DFT results

Compound  Space group  Functional  Result
monoclinic C2H7AgN6O  P2_1/c  r2SCAN+rVV10  electric field gradient V$_{zz}$ at Ag -20.7 ×10²¹ V/m²; asymmetry parameter η of the Ag EFG tensor 0.60; electric field gradient V$_{zz}$ at O -13.4 ×10²¹ V/m²; asymmetry parameter η of the O EFG tensor 0.85; O quadrupolar coupling constant C$_Q$ (absolute value) 8.28 MHz; highest nuclear quadrupole resonance frequency of oxygen 2.24 MHz
Hf$_3$Co$_2$Ga$_4$  P$\bar{6}$  DFT (r2SCAN)  electric field gradient V$_{zz}$ at Hf -12.2 ×10²¹ V/m²; asymmetry parameter η of the Hf EFG tensor 0.45; Hf quadrupolar coupling constant C$_Q$ (absolute value) 993 MHz; highest nuclear quadrupole resonance frequency of hafnium 208 MHz
NaMgMnBr5  C2/c  r2SCAN+U+rVV10  electric field gradient V$_{zz}$ at Na 0.89 ×10²¹ V/m²; asymmetry parameter η of the Na EFG tensor 0.73; Na quadrupolar coupling constant C$_Q$ (absolute value) 2.23 MHz; highest nuclear quadrupole resonance frequency of sodium 1.21 MHz; electric field gradient V$_{zz}$ at Mg -0.62 ×10²¹ V/m²; asymmetry parameter η of the Mg EFG tensor 0.95
Nb$_9$Mo  P2$_1$/m  DFT (r2SCAN)  electric field gradient V$_{zz}$ at Mo 1.20 ×10²¹ V/m²; asymmetry parameter η of the Mo EFG tensor 0.35; Mo quadrupolar coupling constant C$_Q$ (absolute value) 0.639 MHz; highest nuclear quadrupole resonance frequency of molybdenum 0.187 MHz
Cs$_2$TcI$_5$Br  I4mm  r2SCAN+rVV10  electric field gradient V$_{zz}$ at Cs 0.71 ×10²¹ V/m²; asymmetry parameter η of the Cs EFG tensor 0.23; Cs quadrupolar coupling constant C$_Q$ (absolute value) 0.059 MHz; highest nuclear quadrupole resonance frequency of cesium 0.013 MHz; electric field gradient V$_{zz}$ at Tc -0.87 ×10²¹ V/m²; asymmetry parameter η of the Tc EFG tensor 0.10
Li$_2$MgSnS$_4$  I$\bar{4}$  DFT (r2SCAN)  electric field gradient V$_{zz}$ at S 14.1 ×10²¹ V/m²; asymmetry parameter η of the S EFG tensor 0.21; S quadrupolar coupling constant C$_Q$ (absolute value) 23.6 MHz; highest nuclear quadrupole resonance frequency of sulfur 11.9 MHz
BiHg$_4$Se$_2$Cl$_5$  P2$_1$/c  r2SCAN+rVV10  electric field gradient V$_{zz}$ at Bi 15.2 ×10²¹ V/m²; asymmetry parameter η of the Bi EFG tensor 0.24; Bi quadrupolar coupling constant C$_Q$ (absolute value) 155 MHz; highest nuclear quadrupole resonance frequency of bismuth 25.8 MHz
Mg$_5$RhIn$_2$  I4/mmm  DFT (r2SCAN)  electric field gradient V$_{zz}$ at In -1.05 ×10²¹ V/m²; asymmetry parameter η of the In EFG tensor 0.00; In quadrupolar coupling constant C$_Q$ (absolute value) 19.6 MHz; highest nuclear quadrupole resonance frequency of indium 3.26 MHz
Rb$_2$CuFe(CN)$_6$  I4/mmm  DFT (r2SCAN)  electric field gradient V$_{zz}$ at Rb 0.84 ×10²¹ V/m²; asymmetry parameter η of the Rb EFG tensor 0.00; Rb quadrupolar coupling constant C$_Q$ (absolute value) 2.72 MHz; highest nuclear quadrupole resonance frequency of rubidium 1.36 MHz; electric field gradient V$_{zz}$ at Cu -16.2 ×10²¹ V/m²; asymmetry parameter η of the Cu EFG tensor 0.00
BaSc$_4$Al$_5$  P4/mmm  DFT (r2SCAN)  electric field gradient V$_{zz}$ at Ba -15.8 ×10²¹ V/m²; asymmetry parameter η of the Ba EFG tensor 0.00; Ba quadrupolar coupling constant C$_Q$ (absolute value) 90.3 MHz; highest nuclear quadrupole resonance frequency of barium 45.2 MHz
TaNb$_4$Pt  P2$_1$/m  DFT (r2SCAN)  electric field gradient V$_{zz}$ at Ta 13.4 ×10²¹ V/m²; Ta quadrupolar coupling constant C$_Q$ (absolute value) 1027 MHz; highest nuclear quadrupole resonance frequency of tantalum 219 MHz
MgSO$_3$·6H$_2$O  R3  r2SCAN+rVV10  electric field gradient V$_{zz}$ at Mg 0.045 ×10²¹ V/m²; asymmetry parameter η of the Mg EFG tensor 0.00; Mg quadrupolar coupling constant C$_Q$ (absolute value) 0.216 MHz; highest nuclear quadrupole resonance frequency of magnesium 0.065 MHz; electric field gradient V$_{zz}$ at S -21.5 ×10²¹ V/m²; asymmetry parameter η of the S EFG tensor 0.00
C$_5$H$_9$Cl$_2$O$_3$V  C2/c  r2SCAN+rVV10  electric field gradient V$_{zz}$ at V -6.36 ×10²¹ V/m²; asymmetry parameter η of the V EFG tensor 0.99; V quadrupolar coupling constant C$_Q$ (absolute value) 8.00 MHz; highest nuclear quadrupole resonance frequency of vanadium 1.53 MHz
K$_3$TaF$_8$  P6$_3$mc  DFT (r2SCAN)  electric field gradient V$_{zz}$ at K -1.53 ×10²¹ V/m²; asymmetry parameter η of the K EFG tensor 0.05; K quadrupolar coupling constant C$_Q$ (absolute value) 2.24 MHz; highest nuclear quadrupole resonance frequency of potassium 1.12 MHz; electric field gradient V$_{zz}$ at Ta -11.8 ×10²¹ V/m²; asymmetry parameter η of the Ta EFG tensor 0.00
RbTl2BSe3  P21/m  r2SCAN+rVV10  electric field gradient V$_{zz}$ at B 2.11 ×10²¹ V/m²; asymmetry parameter η of the B EFG tensor 0.10; B quadrupolar coupling constant C$_Q$ (absolute value) 2.07 MHz; highest nuclear quadrupole resonance frequency of boron 1.04 MHz
Rb$_3$Tl$_4$InI$_8$  R$\bar{3}$m  r2SCAN+rVV10  electric field gradient V$_{zz}$ at Rb 0.48 ×10²¹ V/m²; asymmetry parameter η of the Rb EFG tensor 0.86; Rb quadrupolar coupling constant C$_Q$ (absolute value) 1.55 MHz; highest nuclear quadrupole resonance frequency of rubidium 0.868 MHz; electric field gradient V$_{zz}$ at In -0.42 ×10²¹ V/m²; asymmetry parameter η of the In EFG tensor 0.00
La$_2$Pt$_6$AlB  I4mm  DFT (r2SCAN)  electric field gradient V$_{zz}$ at La 2.30 ×10²¹ V/m²; La quadrupolar coupling constant C$_Q$ (absolute value) 11.4 MHz; highest nuclear quadrupole resonance frequency of lanthanum 2.45 MHz; electric field gradient V$_{zz}$ at Al -1.38 ×10²¹ V/m²; asymmetry parameter η of the Al EFG tensor 0.00
C$_{18}$H$_{16}$BrNO$_2$  P$\bar{1}$  r2SCAN+rVV10  electric field gradient V$_{zz}$ at N 3.39 ×10²¹ V/m²; asymmetry parameter η of the N EFG tensor 0.08; N quadrupolar coupling constant C$_Q$ (absolute value) 1.68 MHz; highest nuclear quadrupole resonance frequency of nitrogen 1.29 MHz; electric field gradient V$_{zz}$ at Br 72.8 ×10²¹ V/m²; asymmetry parameter η of the Br EFG tensor 0.12
PbInNpCl$_6$  P$\bar{3}$1c  r2SCAN+U  electric field gradient V$_{zz}$ at Cl -4.94 ×10²¹ V/m²; asymmetry parameter η of the Cl EFG tensor 0.49; Cl quadrupolar coupling constant C$_Q$ (absolute value) 9.77 MHz; highest nuclear quadrupole resonance frequency of chlorine 5.07 MHz
LaNiSi$_3$  Cmmm  DFT (r2SCAN)  electric field gradient V$_{zz}$ at La -3.03 ×10²¹ V/m²; asymmetry parameter η of the La EFG tensor 0.42; La quadrupolar coupling constant C$_Q$ (absolute value) 15.1 MHz; highest nuclear quadrupole resonance frequency of lanthanum 3.18 MHz; electric field gradient V$_{zz}$ at Ni -3.93 ×10²¹ V/m²; asymmetry parameter η of the Ni EFG tensor 0.30
C$_{11}$H$_{16}$N$_4$O$_2$S  P$\bar{1}$  r2SCAN+rVV10  electric field gradient V$_{zz}$ at S -24.5 ×10²¹ V/m²; asymmetry parameter η of the S EFG tensor 0.76; S quadrupolar coupling constant C$_Q$ (absolute value) 41.1 MHz; highest nuclear quadrupole resonance frequency of sulfur 22.5 MHz
SrCa3Ni2  C2/m  r2SCAN+rVV10  electric field gradient V$_{zz}$ at Sr -4.01 ×10²¹ V/m²; asymmetry parameter η of the Sr EFG tensor 0.07; Sr quadrupolar coupling constant C$_Q$ (absolute value) 29.6 MHz; highest nuclear quadrupole resonance frequency of strontium 4.93 MHz
kröhnkite (Na$_2$Cu(SO$_4$)$_2$·2H$_2$O)  -  r2SCAN+U  electric field gradient V$_{zz}$ at Na -0.64 ×10²¹ V/m²; asymmetry parameter η of the Na EFG tensor 0.77; Na quadrupolar coupling constant C$_Q$ (absolute value) 1.61 MHz; highest nuclear quadrupole resonance frequency of sodium 0.883 MHz; electric field gradient V$_{zz}$ at Cu -19.2 ×10²¹ V/m²; asymmetry parameter η of the Cu EFG tensor 0.14
C$_{12}$H$_{20}$Cl$_8$N$_2$Ni$_3$O$_2$  P$\bar{1}$  r2SCAN+rVV10  electric field gradient V$_{zz}$ at N 1.67 ×10²¹ V/m²; asymmetry parameter η of the N EFG tensor 0.18; N quadrupolar coupling constant C$_Q$ (absolute value) 0.826 MHz; highest nuclear quadrupole resonance frequency of nitrogen 0.656 MHz; electric field gradient V$_{zz}$ at O -14.8 ×10²¹ V/m²; asymmetry parameter η of the O EFG tensor 0.69
LaFe$_2$Al$_{10}$  Cmcm  DFT (r2SCAN)  electric field gradient V$_{zz}$ at La -1.44 ×10²¹ V/m²; asymmetry parameter η of the La EFG tensor 0.50; La quadrupolar coupling constant C$_Q$ (absolute value) 7.19 MHz; highest nuclear quadrupole resonance frequency of lanthanum 1.50 MHz; electric field gradient V$_{zz}$ at Fe 1.57 ×10²¹ V/m²; asymmetry parameter η of the Fe EFG tensor 0.05
CaCuCmO$_3$Cl  P4/nmm  r2SCAN+U  electric field gradient V$_{zz}$ at Ca 0.35 ×10²¹ V/m²; asymmetry parameter η of the Ca EFG tensor 0.03; Ca quadrupolar coupling constant C$_Q$ (absolute value) 0.343 MHz; highest nuclear quadrupole resonance frequency of calcium 0.073 MHz; electric field gradient V$_{zz}$ at Cu -7.83 ×10²¹ V/m²; asymmetry parameter η of the Cu EFG tensor 0.00
Sn$_2$P$_2$S$_6$  R$\bar{3}$  r2SCAN+rVV10  electric field gradient V$_{zz}$ at Sn 0.23 ×10²¹ V/m²; asymmetry parameter η of the Sn EFG tensor 0.00; electric field gradient V$_{zz}$ at P -0.66 ×10²¹ V/m²; asymmetry parameter η of the P EFG tensor 0.00; electric field gradient V$_{zz}$ at S 16.5 ×10²¹ V/m²; asymmetry parameter η of the S EFG tensor 0.14
PbPt$_2$O$_4$  P$\bar{1}$  DFT (r2SCAN)  electric field gradient V$_{zz}$ at Pb 13.1 ×10²¹ V/m²; asymmetry parameter η of the Pb EFG tensor 0.83
NaCeAgS$_3$  P2$_1$/m  DFT (r2SCAN)  electric field gradient V$_{zz}$ at Ce 7.97 ×10²¹ V/m²; asymmetry parameter η of the Ce EFG tensor 0.37
tetragonal Mn2FeInC  P4/mmm  DFT (r2SCAN)  electric field gradient V$_{zz}$ at In -2.66 ×10²¹ V/m²; asymmetry parameter η of the In EFG tensor 0.18; In quadrupolar coupling constant C$_Q$ (absolute value) 49.7 MHz; highest nuclear quadrupole resonance frequency of indium 8.26 MHz; electric field gradient V$_{zz}$ at C 0.80 ×10²¹ V/m²; asymmetry parameter η of the C EFG tensor 0.94
Cs$_2$PS$_4$  P2$_1$/m  r2SCAN+rVV10  electric field gradient V$_{zz}$ at P 3.02 ×10²¹ V/m²; asymmetry parameter η of the P EFG tensor 0.77
Rb$_2$KCrF$_6$  Fm$\bar{3}$m  r2SCAN+U  electric field gradient V$_{zz}$ at Rb 0.00 ×10²¹ V/m²; electric field gradient V$_{zz}$ at K 0.00 ×10²¹ V/m²; electric field gradient V$_{zz}$ at Cr 0.00 ×10²¹ V/m²; electric field gradient V$_{zz}$ at F 6.74 ×10²¹ V/m²; asymmetry parameter η of the F EFG tensor 0.00